Computed values

| crystal | space group | theory | result |
|---|---|---|---|
| Ca2Ge3Rh4Sb | P-4m2 | DFT-r2SCAN | free-carrier plasma energy without interband screening 3.65 eV; minimum principal-axis bare plasma energy ħω_p,min 2.61 eV; lowest plasmon energy ħω_pl 14.90 eV; −ε_1/ε_2 at 633 nm 0.68; solar absorptance of an opaque sample 40 %; T_lum (film thickness 10 nm) 38 % |
| Ir2Zr5 | C2/c | DFT-r2SCAN | free-carrier plasma energy without interband screening 1.88 eV; minimum principal-axis bare plasma energy ħω_p,min 1.33 eV; lowest plasmon energy ħω_pl 16.08 eV; −ε_1/ε_2 at 633 nm 0.04; solar absorptance of an opaque sample 43 %; T_lum (film thickness 10 nm) 24 % |
| AuCu3-type In3Sc | Pm-3m | DFT-r2SCAN | free-carrier plasma energy without interband screening 6.19 eV; lowest plasmon energy ħω_pl 12.25 eV; −ε_1/ε_2 at 633 nm 0.59; solar absorptance of an opaque sample 31 %; T_lum (film thickness 10 nm) 18 %; interband ε_2 averaged over 800–2500 nm 35 |
| Al4Ni5Zn | P4/mmm | DFT-r2SCAN | free-carrier plasma energy without interband screening 6.48 eV; minimum principal-axis bare plasma energy ħω_p,min 6.16 eV; lowest plasmon energy ħω_pl 17.86 eV; −ε_1/ε_2 at 633 nm 0.27; solar absorptance of an opaque sample 37 %; T_lum (film thickness 10 nm) 45 % |
| AuCaSi | C2/m | DFT-r2SCAN | free-carrier plasma energy without interband screening 4.31 eV; minimum principal-axis bare plasma energy ħω_p,min 3.13 eV; lowest plasmon energy ħω_pl 13.66 eV; solar absorptance of an opaque sample 47 %; T_lum (film thickness 10 nm) 29 %; width of the energy range where the principal components of Re ε differ in sign 0.00 eV |
| Zr3AuC | Cmcm | DFT-r2SCAN | free-carrier plasma energy without interband screening 3.01 eV; minimum principal-axis bare plasma energy ħω_p,min 2.46 eV; lowest plasmon energy ħω_pl 15.10 eV; −ε_1/ε_2 at 633 nm 0.14; solar absorptance of an opaque sample 46 %; T_lum (film thickness 10 nm) 33 % |
| Cu2PrSi2 | I4/mmm | DFT-r2SCAN | free-carrier plasma energy without interband screening 5.25 eV; lowest plasmon energy ħω_pl 15.48 eV; solar absorptance of an opaque sample 46 %; T_lum (film thickness 10 nm) 27 %; width of the energy range where the principal components of Re ε differ in sign 0.00 eV; interband ε_2 averaged over 800–2500 nm 15 |
| C2Ga3NZr6 | C2/m | DFT-r2SCAN | free-carrier plasma energy without interband screening 3.37 eV; minimum principal-axis bare plasma energy ħω_p,min 1.63 eV; lowest plasmon energy ħω_pl 16.10 eV; solar absorptance of an opaque sample 45 %; T_lum (film thickness 10 nm) 23 %; width of the energy range where the principal components of Re ε differ in sign 0.00 eV |
| Ti6Ge5 | Ibam | DFT-r2SCAN | free-carrier plasma energy without interband screening 2.04 eV; minimum principal-axis bare plasma energy ħω_p,min 1.24 eV; lowest plasmon energy ħω_pl 19.00 eV; solar absorptance of an opaque sample 47 %; T_lum (film thickness 10 nm) 23 %; width of the energy range where the principal components of Re ε differ in sign 0.00 eV |
| AcGa | Cmcm | DFT-r2SCAN | free-carrier plasma energy without interband screening 2.45 eV; minimum principal-axis bare plasma energy ħω_p,min 2.24 eV; lowest plasmon energy ħω_pl 11.23 eV; solar absorptance of an opaque sample 46 %; T_lum (film thickness 10 nm) 22 %; width of the energy range where the principal components of Re ε differ in sign 0.00 eV |
| NbPd8Ti2 | C2/m | DFT-r2SCAN | free-carrier plasma energy without interband screening 2.94 eV; minimum principal-axis bare plasma energy ħω_p,min 2.34 eV; lowest plasmon energy ħω_pl 9.78 eV; solar absorptance of an opaque sample 42 %; T_lum (film thickness 10 nm) 15 %; width of the energy range where the principal components of Re ε differ in sign 0.00 eV |
| NaCl-type holmium polonide | - | r2SCAN+rVV10 | free-carrier plasma energy without interband screening 5.59 eV; lowest plasmon energy ħω_pl 13.58 eV; −ε_1/ε_2 at 633 nm 0.40; solar absorptance of an opaque sample 46 %; T_lum (film thickness 10 nm) 71 %; interband ε_2 averaged over 800–2500 nm 5.7 |
| AuNb2W | Cmmm | DFT-r2SCAN | free-carrier plasma energy without interband screening 5.86 eV; minimum principal-axis bare plasma energy ħω_p,min 4.65 eV; lowest plasmon energy ħω_pl 10.89 eV; −ε_1/ε_2 at 633 nm 0.16; solar absorptance of an opaque sample 35 %; T_lum (film thickness 10 nm) 16 % |
| MgPd6Te | P4/mmm | DFT-r2SCAN | free-carrier plasma energy without interband screening 2.93 eV; minimum principal-axis bare plasma energy ħω_p,min 2.54 eV; −ε_1/ε_2 at 633 nm 0.09; solar absorptance of an opaque sample 38 %; T_lum (film thickness 10 nm) 19 %; width of the energy range where the principal components of Re ε differ in sign 0.00 eV |
| As2GaTi6 | P-62m | DFT-r2SCAN | free-carrier plasma energy without interband screening 2.15 eV; minimum principal-axis bare plasma energy ħω_p,min 1.55 eV; lowest plasmon energy ħω_pl 18.45 eV; −ε_1/ε_2 at 633 nm 0.40; solar absorptance of an opaque sample 44 %; T_lum (film thickness 10 nm) 33 % |
| GaOTi3 | Cmcm | DFT-r2SCAN | free-carrier plasma energy without interband screening 3.27 eV; minimum principal-axis bare plasma energy ħω_p,min 2.01 eV; lowest plasmon energy ħω_pl 17.17 eV; solar absorptance of an opaque sample 44 %; T_lum (film thickness 10 nm) 24 %; width of the energy range where the principal components of Re ε differ in sign 0.00 eV |